crystal, symmetry, case, functional, remark, result
RbCrSnS4, Pm, -, HSE06, -, calculated band gap 2.0 eV
Sc2RhGa8, P4/mmm, -, r2SCAN, -, D(E) averaged from about 0.4 eV below to about 0.4 eV above E_F 0.306 states/eV per atom
Ba2Ga5Al3, P-4m2, -, r2SCAN, -, unscreened free-electron (Drude) plasma energy 3.92 eV; lowest bare plasma energy over all polarisations 2.19 eV; ħω of the lowest plasmon 12.02 eV; absorptance averaged over the solar spectrum in the opaque limit 39 %; luminous transmittance of a 10 nm thick film 15 %; hyperbolic bandwidth 0.00 eV
V3Ru4Cu, R-3m, -, r2SCAN, "metallic, and in good metals electrons carry most of the heat", bulk/shear modulus ratio 2.46; longitudinal speed of sound 6.46 km s⁻¹; shear-wave speed c_s 3.32 km s⁻¹; average acoustic velocity 3.72 km s⁻¹; Debye temperature T_D 469 K; minimum lattice thermal conductivity 1.3 W/m·K
Ce6PuCoSn2, Fm-3m, -, r2SCAN, -, mean atomic volume 26 Å^3/atom
amorphous 57.5CaO·27.7Al2O3·7.9SiO2·6.9MgO, -, -, r²SCAN+rVV10, a learned potential made the glass; this method failed its lab check; its conductivities tend to be low, thermal conductivity at 100 K from Allen-Feldman theory 0.520 W/m·K; thermal conductivity at 150 K from Allen-Feldman theory 0.733 W/m·K; thermal conductivity at 200 K from Allen-Feldman theory 0.874 W/m·K; thermal conductivity at 250 K from Allen-Feldman theory 0.968 W/m·K; thermal conductivity at 400 K from Allen-Feldman theory 1.11 W/m·K; thermal conductivity at 500 K from Allen-Feldman theory 1.16 W/m·K
lithium rubidium molybdate, P31c, -, HSE06+BSE, -, binding energy of the first direct exciton 3.190 eV; excitation energy of the lowest-lying bright excitonic state 4.196 eV; refractive index at 589 nm including excitonic effects 1.720
BaNi2Cu3, P6/mmm, -, "r²SCAN, from the optical spectrum", -, free-carrier plasma energy 4.08 eV
Ta2Mo, I4/mmm, "(110) surface, 6.8 Å film", HSE06, doubtful: it includes the strain energy of another functional's geometry, E_surf 2.9 J m-2
AlHS, Pnnm, -, r²SCAN+rVV10, -, average electron effective mass 0.51 m₀
K3Yb(PO4)2, C2/m, -, r2SCAN, -, K 3p PDOS per atom integrated over occupied states 6.0; centroid of the occupied K 3p PDOS (E_VBM = 0) -11.80 eV; Yb 5d PDOS per atom integrated over occupied states 1.2; centroid of the occupied Yb 5d PDOS (E_VBM = 0) -3.80 eV; Yb 4f PDOS per atom integrated over occupied states 13; centroid of the occupied Yb 4f PDOS (E_VBM = 0) -1.34 eV
Ni3Pt4Cu, Pmma, -, r²SCAN with spin–orbit coupling, -, μ₀M_spin 0.45 T
Nd2Mo4O15, P-1, -, r2SCAN, 4f levels left out, E above hull 11 meV per atom; density ρ 4.67 g cm⁻³
Y2NiZn, P2_1/m, -, r2SCAN, -, T_c assuming an effective Coulomb repulsion μ* of 0.10 2.0 K; T_c assuming an effective Coulomb repulsion μ* of 0.16 0.72 K
PbTi2RuO6, Fm-3m, at 8 GPa, rev-vdW-DF2+SOC, "doubtful: a missing or small moment may come from starting with too little spin, or none", magnetization M 0.0 μB/atom
Sm3ReO7, Amm2, -, r2SCAN, -, bulk/shear modulus ratio 1.98; longitudinal speed of sound 5.20 km s⁻¹; shear-wave speed c_s 2.85 km s⁻¹; average acoustic velocity 3.18 km s⁻¹; Debye temperature T_D 396 K; minimum lattice thermal conductivity 1.1 W/m·K
amorphous O66.67Zr33.33, -, "Co interstitial (Co_i), mean over sites", HSE06, this method missed its lab check; a learned potential made the glass; often inside a band, "vertical CTL (+2 → +3) vs. VBM 0.16 eV; vertical transition level (+2 → +3), depth below the conduction band minimum 5.05 eV"
Be(OH)2, P212121, -, r2SCAN, -, elastic tensor component C44 51.8 GPa; elastic tensor component C55 61.4 GPa; elastic tensor component C66 35.1 GPa
ZrCo2P2, I4/mmm, -, PBEsol, -, unit cell dimension a 3.660 angstrom; c-axis length 9.284 angstrom; density ρ 7.240 g cm⁻³; mean nearest-neighbour distance 2.312 angstrom
CaAgZn3, I4mm, -, r2SCAN, -, DOS at E_F 0.49 per eV per atom
L12 VRh3 (111) on hexagonal PrBr3 (10-10), -, -, r²SCAN+rVV10, this method failed a lab check: work of separation, work of separation 0.67 J m-2
SnIrS, P2_1/c, -, r2SCAN, -, one-dimensional r.m.s. amplitude of vibration of tin atoms at 298 K 0.068 angstrom; one-dimensional r.m.s. amplitude of vibration of iridium atoms at 298 K 0.061 angstrom; one-dimensional r.m.s. amplitude of vibration of sulfur atoms at 298 K 0.069 angstrom
Au(O2)F4, P-1, -, r²SCAN+rVV10, -, enthalpy of formation -0.8 eV/atom
ScZr3Ir2, Pmc2_1, -, r2SCAN, -, average interband contribution to Im(ε) in the 800–2500 nm range 28